DFT results

HSE predicts that Fe2Ca2O7 (Imma) has a computed E_gap of 0.21 eV.